According to PET-MAD-S 1.6+D3(BJ) (machine-learned potential), monoclinic MgZnHgCl6 (Cm) has a volume of the unit cell (Z = 2) of 414.2 Å³.

At the r²SCAN+rVV10 level, Ba2ZnGe2OS6 (P-421m) shows a volume of the unit cell (24 atoms) of 591.8 Å³.

At the r²SCAN level, orthorhombic Y2RhIrIn4 (Amm2) shows a unit cell volume of 347.8 Å³ and a number of formula units Z of 2.

At the SOGGA level, NbS (P-6m2) shows a unit-cell volume (2 atoms) of 29.91 Å³ and a volume per atom of 14.96 Å³.

At the PET-OMAD-S+D3(BJ) (machine-learned potential) level, tetragonal LiAgGa2S4 (I-42m) shows a unit cell volume (Z = 2) of 311.1 Å³ and a volume per atom of 19.44 Å³.

According to r²SCAN, trigonal Pt3Cu2Ag (P-3m1) has a cell volume V (6 atoms) of 86.52 Å³.

At the MACE-MPA-0+D3(BJ) (machine-learned potential) level, KZnP (P-6m2) shows a cell volume V of 72.00 Å³, a number of atoms in the cell of 3 and a volume per atom of 24.00 Å³.

According to PET-OMat-S (machine-learned potential), TiNb (P4/nmm) has a unit cell volume of 71.14 Å³, a number of formula units Z of 2 and a volume per atom of 17.79 Å³.

According to Stillinger-Weber (force field), zinc-blende CdTe (F-43m) has a volume of the unit cell of 271.8 Å³, a number of formula units Z of 4 and a volume per atom of 33.98 Å³.

According to PET-MAD-S 1.6 (machine-learned potential), monoclinic CaMg2Zn9 (C2/m) has a cell volume V of 395.3 Å³ and a number of formula units Z of 2.

According to HSE06, Pb2HfO6 (Pnnm) has a cell volume of 241.6 Å³, a number of atoms in the cell of 18 and a volume per atom of 13.42 Å³.

According to r²SCAN+U, triclinic Ca4V2O9 (P-1) has a volume of the unit cell of 457.2 Å³ and a number of formula units Z of 2.

According to PBEsol, orthorhombic CrMnB3 (Cmcm) has a cell volume V (Z = 4) of 151.8 Å³.

At the PBE+D3(BJ) level, orthorhombic Hg2GeO4 (Fddd) shows a conventional cell volume of 841.7 Å³ and a number of formula units Z of 8.

According to PBEsol, orthorhombic Y2Au2Te (Amm2) has a conventional cell volume (10 atoms) of 257.2 Å³ and a volume per atom of 25.72 Å³.

According to LDA, cubic NpPt2 (Fd-3m) has a unit-cell volume of 426.2 Å³ and a number of atoms in the cell of 24.